HSE06 predicts that the Mg_Hf–Ti_Hf pair in ferroelectric orthorhombic HfO2 (remark: the host may rearrange around Mg_Hf–Ti_Hf(+1); a lower state of Mg_Hf–Ti_Hf(+1) may be missing; the host may rearrange around Mg_Hf(+1)) has a binding energy Eb for Mg_Hf• + Ti_Hf× ⇌ (Mg_Hf-Ti_Hf)• (energy cost of separating the pair) of 0.92 eV.